DFT results

triclinic Hg₈Bi (P1̄) by LDA → unit cell volume 217.3 Å³, number of formula units Z 1
tetragonal SrCa₂AsBr₃ (P4/mmm) by r²SCAN → unit cell volume (7 atoms) 221.5 Å³
hexagonal Nb₉Zn₃Ga₂C₄ (P6̄m2) by r²SCAN → unit cell volume 267.7 Å³, number of atoms in the cell 18, volume per atom 14.87 Å³
tetragonal Tl₂TaSCl₅ (I4mm) by PET-MAD-S 1.6 (machine-learned potential) → unit cell volume 493.9 Å³, number of atoms in the cell 18
ZrZnCuIn (F-43m) by r²SCAN → unit cell volume (Z = 4) 272.9 Å³
orthorhombic In₂GaP₂As (Imm2) by GGA-PBEsol → unit cell volume (Z = 2) 293.3 Å³, volume per atom 24.44 Å³
Ge3C (P63mc) by GGA-PBE → unit cell volume (Z = 2) 142.7 Å³, volume per atom 17.84 Å³
hexagonal ZrC (P6/mmm) by MACE-MPA-0 (machine-learned potential) → unit cell volume (Z = 3) 82.65 Å³, volume per atom 13.77 Å³
rhombohedral Ti₂NAs (R3m) by r²SCAN+D3(BJ) → unit cell volume (hexagonal axes) 151.3 Å³, number of formula units Z 3
monoclinic LiNbO₃ (C2/m) by GGA-PBE → unit cell volume (Z = 4) 252.5 Å³
tetragonal KNaBaH₄ (I4mm) by rev-vdW-DF2 → unit cell volume (14 atoms) 250.2 Å³
tetragonal Li₇Bi₂S₂Br₉ (I4/mmm) by r²SCAN+D4 → unit cell volume 961.2 Å³, number of atoms in the cell 40